First-principles data

Task: estimate the HSE06 + SOC result for electron carriers in PbSe$_{2}$ (lead diselenide) in I4/mcm.
Answer: peak thermoelectric power factor per relaxation time at 600 K for a thermopower magnitude of 100 μV/K or more 11 ×10¹⁰ W/(m K² s) and peak thermoelectric power factor per relaxation time at 900 K for a thermopower magnitude of 100 μV/K or more 21 ×10¹⁰ W/(m K² s)

Task: estimate the HSE06 + SOC result for electron carriers in GaSiTe in R$\bar{3}$m.
Answer: peak thermoelectric power factor per relaxation time at 300 K for a thermopower magnitude of 100 μV/K or more 13 ×10¹⁰ W/(m K² s) and peak thermoelectric power factor per relaxation time at 600 K for a thermopower magnitude of 100 μV/K or more 43 ×10¹⁰ W/(m K² s)

Task: estimate the HSE06 + SOC result for electron carriers in BiGaO$_{2}$S in P4mm.
Answer: peak thermoelectric power factor per relaxation time at 300 K for a thermopower magnitude of 100 μV/K or more 2.4 ×10¹⁰ W/(m K² s), peak thermoelectric power factor per relaxation time at 600 K for a thermopower magnitude of 100 μV/K or more 7.1 ×10¹⁰ W/(m K² s) and peak thermoelectric power factor per relaxation time at 900 K for a thermopower magnitude of 100 μV/K or more 17 ×10¹⁰ W/(m K² s)

Q: What does HSE06 + SOC give for electron carriers in GeF$_{2}$ (germanium difluoride) in P2$_{1}$2$_{1}$2$_{1}$?
A: The peak thermoelectric power factor per relaxation time at 300 K for a thermopower magnitude of 100 μV/K or more is 8.3 ×10¹⁰ W/(m K² s).

Task: estimate the r²SCAN + SOC result for p-type transport in ZnGaAlTe$_{3}$Se in P1.
Answer: maximum PF/τ at 300 K 7.5 ×10¹⁰ W/(m K² s), maximum PF/τ at 600 K 25 ×10¹⁰ W/(m K² s) and maximum PF/τ at 900 K 43 ×10¹⁰ W/(m K² s)

Q: What does r²SCAN + SOC give for electrons in CaTaO2N in Pmc21?
A: The maximum PF/τ at 300 K is 16 ×10¹⁰ W/(m K² s), the maximum PF/τ at 600 K is 42 ×10¹⁰ W/(m K² s) and the maximum PF/τ at 900 K is 67 ×10¹⁰ W/(m K² s).

Q: What does r²SCAN + SOC give for electron carriers in ordered Ga$_{0.25}$Al$_{0.75}$Sb in P$\bar{4}$3m (remark: The undoped crystal's own electrons and holes change the coefficient by 10 μV/K or more up to 10¹⁸ per cm³ at 900 K, and the second set's often at heavier doping and lower temperature too. Those values hang on the gap, and on giving electrons and holes the same relaxation time. r2SCAN usually makes a gap too narrow. HSE06 gives these bands a gap of 0.90 eV)?
A: The peak thermoelectric power factor per relaxation time at 300 K for a thermopower magnitude of 100 μV/K or more is 1.4 ×10¹⁰ W/(m K² s) and the peak thermoelectric power factor per relaxation time at 600 K for a thermopower magnitude of 100 μV/K or more is 5.9 ×10¹⁰ W/(m K² s).

Q: What does r²SCAN + SOC give for p-type transport in glauberite sodium calcium sulfate (remark: The holes are so heavy that they may hop rather than move in bands, which the calculation assumes)?
A: The maximum PF/τ at 300 K is 10 ×10¹⁰ W/(m K² s), the maximum PF/τ at 600 K is 10 ×10¹⁰ W/(m K² s) and the maximum PF/τ at 900 K is 9.0 ×10¹⁰ W/(m K² s).

Task: estimate the r²SCAN + SOC result for electron carriers in Ba$_{3}$Mg$_{2}$Cu$_{2}$P$_{4}$ in P$\bar{3}$m1 (remark: The undoped crystal's own electrons and holes change the coefficient by 10 μV/K or more up to 10¹⁸ per cm³ at 300 K, up to 10¹⁹ at 600 K and up to 10²⁰ at 900 K, and the second set's often at heavier doping and lower temperature too. Those values, of which some even have their sign reversed, hang on the gap, and on giving electrons and holes the same relaxation time. r2SCAN usually makes a gap too narrow. HSE06 gives these bands a gap of 0.72 eV).
Answer: maximum PF/τ at 300 K 10 ×10¹⁰ W/(m K² s), maximum PF/τ at 600 K 24 ×10¹⁰ W/(m K² s) and maximum PF/τ at 900 K 49 ×10¹⁰ W/(m K² s)

Task: estimate the r²SCAN + SOC result for electron carriers in CsReF$_{8}$ (cesium octafluororhenate(VII)) in P4/nmm (remark: The electrons are so heavy that they may hop rather than move in bands, which the calculation assumes).
Answer: maximum PF/τ at 300 K 6.9 ×10¹⁰ W/(m K² s), maximum PF/τ at 600 K 5.1 ×10¹⁰ W/(m K² s) and maximum PF/τ at 900 K 3.7 ×10¹⁰ W/(m K² s)

Task: estimate the r²SCAN + SOC result for holes in AlSiS in R-3m (remark: The undoped crystal's own electrons and holes change the coefficient by 10 μV/K or more up to 10¹⁸ per cm³ at 900 K, and the second set's often at heavier doping and lower temperature too. Those values hang on the gap, and on giving electrons and holes the same relaxation time. r2SCAN usually makes a gap too narrow. HSE06 gives these bands a gap of 1.47 eV).
Answer: maximum PF/τ at 300 K 10 ×10¹⁰ W/(m K² s), maximum PF/τ at 600 K 21 ×10¹⁰ W/(m K² s) and maximum PF/τ at 900 K 30 ×10¹⁰ W/(m K² s)